PBEsol+DMFT gives rhombohedral Mn2FeCo (space group No. 160) a largest lasting moment of a d shell in the paramagnet of 0.710 μB, a largest instantaneous moment of a d shell of 2.148 μB and a mass enhancement of the quasiparticles of 1.805.

PBEsol+DMFT gives monoclinic MgMn2Cl6 (space group No. 12) (remark: not the ground state) a largest lasting moment of a d shell in the paramagnet of 4.868 μB and a largest instantaneous moment of a d shell of 4.881 μB.

PBEsol+DMFT predicts that monoclinic ordered Zr0.5Ti0.5Te2 (space group No. 10) (-2.4% biaxial strain in the (100) plane) has a largest lasting moment of a d shell in the paramagnet of 0.108 μB, a largest instantaneous moment of a d shell of 1.553 μB and a mass enhancement of the quasiparticles of 1.089.

PBEsol+DMFT gives monoclinic CaRu2S5O (space group No. 8) (+2% uniaxial strain along [100]) a largest lasting moment of a d shell in the paramagnet of 0.201 μB, a largest instantaneous moment of a d shell of 1.441 μB and a mass enhancement of the quasiparticles of 1.257.

PBEsol+DMFT predicts that orthorhombic Fe3Se2 (space group No. 63) has a largest lasting moment of a d shell in the paramagnet of 1.449 μB, a largest instantaneous moment of a d shell of 2.171 μB and a mass enhancement of the quasiparticles of 2.840.

PBEsol+DMFT predicts that rhombohedral Nb2Mn3Sn (space group No. 166) (on the lattice of Nb2Mn3Ge) has a largest lasting moment of a d shell in the paramagnet of 1.342 μB, a largest instantaneous moment of a d shell of 2.365 μB and a mass enhancement of the quasiparticles of 2.841.

PBEsol+DMFT predicts that tetragonal SrMnGe (space group No. 129) (-1% uniaxial strain along [001]) has a largest lasting moment of a d shell in the paramagnet of 2.579 μB and a largest instantaneous moment of a d shell of 3.009 μB.

PBEsol+DMFT gives tetragonal MoIr4Al5 (space group No. 123) a largest lasting moment of a d shell in the paramagnet of 0.466 μB, a largest instantaneous moment of a d shell of 1.800 μB and a mass enhancement of the quasiparticles of 1.298.